Computed values

With RPBE, we obtain for CsYZnSe3 in Cmcm a unit cell volume (Z = 4) of 798.5 Å³ and a volume per atom of 33.27 Å³. With DFT (LDA), we obtain for Co₂GaNi in P4/mmm, #123 a cell volume V of 42.68 Å³, a number of formula units Z of 1 and a volume per atom of 10.67 Å³. With DFT (LDA), we obtain for CdHgO₄Zn₂ in R3m, #160 a unit cell volume (hexagonal axes, 24 atoms) of 326.2 Å³. Calculations on ScIrSn in P-62m with DFT (r2SCAN) yield a unit-cell volume of 169.7 Å³ and a number of formula units Z of 3. With DFT (r2SCAN), we obtain for OsP₄ in C222₁, #20 a unit cell volume of 312.6 Å³ and a number of atoms in the cell of 20. With rev-vdW-DF2, we obtain for HgCdSe2 in P3m1 a conventional cell volume (4 atoms) of 121.0 Å³. With DFT (PBEsol), we obtain for Ge₂SbScTe₅ in Cm, #8 a volume of the conventional unit cell of 522.7 Å³ and a number of atoms in the cell of 18. Calculations on Ba2LaNbSe6 in C2/m with SevenNet-l3i5 (machine-learned potential) yield a unit-cell volume (Z = 2) of 621.8 Å³ and a volume per atom of 31.09 Å³.